Computed values

LuSbO4 in P2/c | r2SCAN | ΔEf -2.58 eV/atom
Ag2Y2CaS5 in Cm | PBEsol | ΔEf -1.51 eV/atom
In2SeS in P-6m2, P-6m2 order with 0% unlike pairs | r2SCAN+rVV10 | calculated band gap 0.86 eV
Al3Ag2La in P6/mmm | PBE | atomic volume 20.2 Å³ per atom
GaCd2MgLi2 in Pmma | PBEsol | ΔEf -0.22 eV/atom
S4I in P21/m | r2SCAN+D4 | ΔEf 0.01 eV/atom
NbTaNa2O6 in R-3 | r2SCAN | calculated band gap 4.61 eV
K2NaCl3 in P-3m1, +0.75% biaxial strain in the (0001) plane | GW (G₀W₀@LDA) | calculated band gap 7.99 eV
MgPb3I8 in P2/m, sheet, 2 layers | PET-MAD-S 1.6+D3(BJ) (machine-learned potential) | cleavage energy 0.18 J/m^2
Tl2AgScF6 in P-4m2 | HSE06 | calculated lowest direct bandgap 3.79 eV
CdZn3O4 in P-43m | PBE+D3(BJ) (remark: without LO-TO splitting) | highest Γ-point phonon frequency 534 cm^-1
yavapaiite-type BaGeP2O8 in C2/m | LDA | net magnetization 0.00 Bohr magnetons per atom
LiTaO2 in R3m | r2SCAN | bulk modulus 171 GPa
Rh2TcMo in I-4m2 | linear response in PBEsol | EPC constant λ 0.81
In3P2As in Cm | PBE+D3(BJ) (remark: doubtful: it includes the strain energy of another functional's geometry) | ΔEf -0.18 eV/atom
RhSbSe2S in Pnma | r2SCAN+rVV10 | mass density 6.30 g/cc | signed distance to the hull of all other phases (positive above) 20 meV/atom | cohesive energy 3.87 eV/atom